| formula | symmetry | case | method | specific surface energy [J/m²] |
|---|---|---|---|---|
| VSi₂ (vanadium disilicide) | F222, orthorhombic | (011)-oriented surface | DFT (r2SCAN) | 2.07 |
| AlRu₃Sc₄(111) | Im-3m, cubic | - | DFT (r2SCAN) | 1.72 |
| FeMn(021) | Pmmn, orthorhombic | - | DFT (r2SCAN) | 2.23 |
| Bi₃PbAgTe₃(100) | Pm-3m, cubic | - | r2SCAN+rVV10 | 0.45 |